Computed values

[DFT-r2SCAN] Ti(PO4)F (C2/c): highest phonon frequency = 1215 cm-1, highest longitudinal phonon frequency at gamma = 1213 cm-1, mean phonon frequency = 475 cm-1, Debye temperature of the mean phonon frequency = 911 K, widest phonon gap = 279 cm-1, zero point energy = 88.3 meV/atom
[DFT-r2SCAN] Cu2Pd4Ca (I4/mmm, no. 139): bulk modulus = 128 GPa
[r²SCAN+U shifted to the HSE06 gap] CrNiTl2F6 (I4/mmm, no. 139): calculated onset above band gap = 0.39 eV, onset of direct absorption at 10 per μm = 2.90 eV, direct absorption at 589 nm = 0.00 per μm, efficiency of an ideal solar cell 0.5 μm thick by direct absorption = 6.5 %
[DFT-r2SCAN] InMg2CuS4 (I-42m, no. 121): isochoric specific heat at 298 K = 0.503 J/(g K)
[DFT-r2SCAN] Sc6As3P2Te (C2/m, no. 12): volume = 20.7 Å³/atom
[r²SCAN+U] A-site-ordered perovskite Fe4Cu3PrO12 (remark: 4f levels left out): energy above hull = 18 meV/atom, density = 6.08 g/cm³, net moment without 4f moments = 0.00 μB per formula unit
[DD-RSH-CAM] chalcopyrite ZnGeP2 (I-42d), -1.5% biaxial strain in the (001) plane, other dimensions held: calculated smallest direct gap = 2.051 eV; vs measured: unstrained ZnGeP2 (chalcopyrite, I-42d): smallest direct gap = 2.37 eV (298 K)
[r²SCAN+rVV10] Rb3Tl3CdBr8 (R-3m): field gradient Vzz (Cd) = -0.27 ×10²¹ V/m², field gradient's asymmetry (Cd) = 0.00
[DFT-PBEsol] BaSrLa2N2O2 (R3m), R3m order with 40% unlike pairs: volume = 18.5 Å³/atom
[DFT-r2SCAN] (010) SnZn7Mg40N32 surface (Imm2, no. 44): surface energy = 1.08 J/m2
[DFT-HSE06] TlMn(CO3)2 (P-1): sizes of the largest moments within atomic spheres (Mn) = 3.40 μB
[r²SCAN with HSE06 band edges] orthorhombic magnesium germanium nitride, antisite N on the Ge sublattice, at the allowed chemical potentials that minimize its formation energy: formation energy with Fermi level in mid gap = 8.22 eV
[r²SCAN with spin–orbit coupling] AlGaCuMn (Pmmm, no. 47): magnetic anisotropy constant = 0.047 MJ/m³, magnetic anisotropy energy = 0.016 meV per magnetic atom, magnetic anisotropy field = 0.19 T, magnetic hardness parameter = 0.38, bound on the energy product = 67 kJ/m³, spin magnetisation = 0.63 T
[DFT-HSE06] Mg4Hg3CdS2Se6 (Cm, no. 8): shortest distance from S to its first shell of neighbours = 2.452 Å, longest distance from S to its first shell of neighbours = 2.591 Å
[r²SCAN with spin–orbit coupling] Ca4P2O (I4/mmm, no. 139), mobile electrons: highest power factor over relaxation time (300 K) = 2.9 ×10¹⁰ W/(m K² s), highest power factor over relaxation time (600 K) = 7.9 ×10¹⁰ W/(m K² s), highest power factor over relaxation time (900 K) = 14 ×10¹⁰ W/(m K² s)
[DFT-r2SCAN] AlGa3Ca2 (Fmmm, no. 69): reflectance (450 nm) = 38 %, reflectance (550 nm) = 49 %, reflectance (633 nm) = 57 %, reflectance (650 nm) = 56 %
[DFT-HSE06] (100) Sn6AuPdSb2 surface (C2, no. 5), 17.4 Å slab (remark: doubtful: the cells may differ in a second way, such as a distortion that only some of them made, so their differences needn't come from the stated change): work function = 4.31 eV
[HISS] A15 Mo3Sn (Pm-3n), -1.6% biaxial strain in the (110) plane: calculated band gap = 0.00 eV
[r²SCANh] TiPoO4 (Pc): formation energy = -2.17 eV/atom
[r²SCAN with hybrid band edges] amorphous Al0.5Dy0.5O1.29N0.14 on GaN (remark: a learned potential made the glass; this method failed a lab check: barrier for electrons; 4f levels left out): electron barrier = 1.85 eV
[DFT-r2SCAN] TaP (I41md), (103) surface, ending in Ta over TaP and, on the other side, ending in P over TaP: mean surface energy = 2.51 J/m², mean tensile surface stress averaged over directions = 1.5 N/m
[r²SCAN+rVV10 with HSE06 band edges] silicon diselenide (P21/c, no. 14), Br incorporated on the Se sublattice, Wyck. 4e, frac. coords [0.49, 0.19, 0.73]: transition level above valence band (+1/0) = 1.95 eV, transition level below conduction band (+1/0) = 1.30 eV, transition level above valence band (0/-1) = 2.10 eV, transition level below conduction band (0/-1) = 1.14 eV
[r²SCAN+rVV10] ScHgCsCl6 (P312, no. 149): electron mass (in the ab plane) = 1.0 m_e, electron mass (along c) = 5.5 m_e
[DFT-r2SCAN] CoVP2 (Pmc21, no. 26): mean Bader charge (V) = 1.16 e, mean Bader charge (Co) = 0.22 e, mean Bader charge (P) = -0.69 e
[GW (G₀W₀@r²SCAN)] calcium hexafluoroarsenate (P-4m2, no. 115): calculated band gap = 11.14 eV
[r²SCAN+rVV10] MgAl2O4 (100) on top of Au (100) (remark: an idealized interface; this method failed its lab check): inverse interface capacitance with frozen ions = 1.2 m²/F, added equivalent oxide thickness with frozen ions = 0.4 Å
[r²SCAN+U+rVV10] CoSrI4 (I41/amd, no. 141): energy above hull = 62 meV/atom, density = 4.31 g/cm³, formation energy with spin-orbit coupling = -1.031 eV/atom
[DFT-HSE06] CaAgRbCl4 (P21/m, no. 11): calculated least direct gap = 4.95 eV, calculated band gap with spin-orbit coupling = 4.86 eV
[DFT-r2SCAN] Ni9HfY2 (R-3m, no. 166): electrons per atom (filled shells, Y 4d) = 2.4, band centre from the Fermi level (filled shells, Y 4d) = -2.64 eV, electrons per atom (filled shells, Hf 5d) = 3.0, band centre from the Fermi level (filled shells, Hf 5d) = -2.77 eV, electrons per atom (filled shells, Ni 3d) = 8.8, band centre from the Fermi level (filled shells, Ni 3d) = -2.07 eV
[DFT-PBEsol] gamma-TiAl (P4/mmm): bulk modulus = 121 GPa; vs measured: TiAl (γ, P4/mmm): bulk modulus = 111 GPa
[DFT-r2SCAN] SrCuAlS3 (P21/m): quadrupole coupling size (Cu) = 6.35 MHz, highest NQR line (Cu) = 3.52 MHz, field gradient Vzz (Al) = -1.63 ×10²¹ V/m², field gradient's asymmetry (Al) = 0.29, quadrupole coupling size (Al) = 5.79 MHz, highest NQR line (Al) = 1.71 MHz
[DFT-r2SCAN] cubic CdO2 (Pa-3): nearest neighbours (O–O) = 1.49 Å, nearest neighbours (Cd–O) = 2.31 Å